When PuSi2 in P6/mmm is calculated with r2SCAN meta-GGA, the N(E_F) with SOC is 0.52 per eV per atom.